orthorhombic Al2Se3 (space group Cmc21) was studied in HSE06, where its conventional cell volume equals 498.4 Å³ and its number of atoms in the cell equals 20.
Within LAK, cubic TiOsIn2 (space group F-43m) is found to have a conventional cell volume of 292.1 Å³ and a number of formula units Z of 4.
hexagonal Th5Si3 (space group P63/mcm) was studied in r2SCAN, where its conventional cell volume equals 433.9 Å³ and its number of formula units Z equals 2.
Within SevenNet-0 (machine-learned potential), orthorhombic Hf3Zr5In2Bi2 (space group Imm2) is found to have a conventional cell volume (24 atoms) of 553.9 Å³.
tetragonal ZnAs2 (space group I4122) was studied in PBEsol, where its conventional cell volume (Z = 4) equals 249.5 Å³.
In (space group I4/mmm) was studied in PBEsol, where its conventional cell volume (2 atoms) equals 51.13 Å³.
tetragonal CoNiAl2 (space group P4/mmm) was studied in EAM (force field), where its conventional cell volume equals 52.75 Å³ and its number of atoms in the cell equals 4.
Within PET-OMAD-S (machine-learned potential), hexagonal Sc3Pd2Ga4 (space group P-6) is found to have a conventional cell volume of 153.1 Å³ and a number of formula units Z of 1.